Calculations on ZnPt5 (space group P4/mmm) with PET-OMat-S (machine-learned potential) yield a unit cell volume of 91.62 Å³ and a number of atoms in the cell of 6.
With PET-MAD-S 1.6 (machine-learned potential), we obtain for Al5Cu (space group Cmmm) a unit cell volume of 179.7 Å³ and a number of formula units Z of 2.
Calculations on GaAgV2 (space group P4/mmm) with r²SCAN+SOC yield a unit cell volume of 57.57 Å³ and a number of formula units Z of 1.
With PBEsol, we obtain for zinc-blende InP a unit cell volume of 202.6 Å³ and a number of atoms in the cell of 8.
With r2SCAN, we obtain for SnPdF6 (space group R-3m) a unit cell volume (hexagonal axes) of 311.1 Å³ and a number of atoms in the cell of 24.
Calculations on AlPd7 (space group I4/mmm) with EAM (force field) yield a unit cell volume of 239.0 Å³, a number of formula units Z of 2 and a volume per atom of 14.94 Å³.
With PBE, we obtain for SnZn2PCl3 (space group P4/mmm) a unit cell volume (Z = 1) of 158.5 Å³.
Calculations on CuPd2O5 (space group C2/c) with r2SCAN yield a unit cell volume of 341.8 Å³ and a number of formula units Z of 4.
With r2SCAN, we obtain for ZrHfO4 (space group I-4m2) a unit cell volume of 169.2 Å³ and a number of atoms in the cell of 12.
With PBEsol, we obtain for Nb2Ta3TiGe3 (space group R3) a unit cell volume (hexagonal axes) of 473.9 Å³, a number of atoms in the cell of 27 and a volume per atom of 17.55 Å³.
Calculations on MoHf5C4 (space group P-3m1) with MACE-MPA-0 (machine-learned potential) yield a unit cell volume of 147.3 Å³ and a number of atoms in the cell of 10.
With r2SCAN, we obtain for Sc3Rh2In4 (space group P-6) a unit cell volume of 179.9 Å³, a number of formula units Z of 1 and a volume per atom of 19.99 Å³.
With r2SCAN, we obtain for AuAsOS (space group P21) a unit cell volume of 367.5 Å³, a number of atoms in the cell of 16 and a volume per atom of 22.97 Å³.
Calculations on ZrSSe (space group Pnma) with r2SCAN yield a unit cell volume (Z = 4) of 262.9 Å³.
With r²SCAN+D4, we obtain for Al2AgCuO4 (space group P2/m) a unit cell volume (8 atoms) of 82.83 Å³ and a volume per atom of 10.35 Å³.
With r2SCAN, we obtain for Pd3S2 (space group R32) a unit cell volume (hexagonal axes) of 257.7 Å³, a number of formula units Z of 3 and a volume per atom of 17.18 Å³.
With B3LYP, we obtain for orthorhombic W3Al2O12 a unit cell volume of 1083 Å³, a number of formula units Z of 4 and a volume per atom of 15.93 Å³.
With HSE06, we obtain for MgCeSn (space group I4/mmm) (remark: doubtful) a unit cell volume (Z = 4) of 337.2 Å³.
Calculations on InMgLa (space group P-62m) with r2SCAN yield a unit cell volume (9 atoms) of 258.4 Å³.
With r2SCAN, we obtain for Sn8Ni7 (space group P2/m) a unit cell volume of 255.5 Å³ and a number of atoms in the cell of 15.
With PET-OMat-S (machine-learned potential), we obtain for In2S3 (space group Cc) a unit cell volume of 558.5 Å³ and a number of atoms in the cell of 20.
With rSCAN, we obtain for Sr2GePtO6 (space group Fm-3m) a unit cell volume of 470.1 Å³ and a number of atoms in the cell of 40.
With r2SCAN, we obtain for HfMgH4 (space group R-3m) a unit cell volume (hexagonal axes, 36 atoms) of 349.2 Å³.
Calculations on Hf7ThSc6N14 (space group R-3) with r2SCAN yield a unit cell volume (hexagonal axes, 84 atoms) of 1004 Å³.
With PBE+U, we obtain for InCa2EuN3 (space group Cmcm) a unit cell volume of 503.7 Å³ and a number of atoms in the cell of 28.
Calculations on zinc-blende HgSe (space group F-43m) with r²SCAN+rVV10 yield a unit cell volume of 232.0 Å³, a number of formula units Z of 4 and a volume per atom of 29.00 Å³.
With PBEsol, we obtain for Ba2CuBr6 (space group I4/mmm) a unit cell volume of 515.7 Å³, a number of formula units Z of 2 and a volume per atom of 28.65 Å³.
Calculations on Ba2P (space group I4/mmm) with r²SCAN+rVV10 yield a unit cell volume (12 atoms) of 452.6 Å³ and a volume per atom of 37.72 Å³.
With PBE, we obtain for Co21B6Ge2 (space group Fm-3m) a unit cell volume of 1137 Å³, a number of atoms in the cell of 116 and a volume per atom of 9.800 Å³.
With PBEsol, we obtain for TaZr4C5 (space group I4/mmm) a unit cell volume (20 atoms) of 246.3 Å³ and a volume per atom of 12.32 Å³.
With HSE06, we obtain for Ba4P2S (space group Cmce) a unit cell volume of 1078 Å³ and a number of formula units Z of 4.
Calculations on wurtzite BeSe (space group P63mc) with PBE+D3(BJ) yield a unit cell volume (4 atoms) of 66.76 Å³.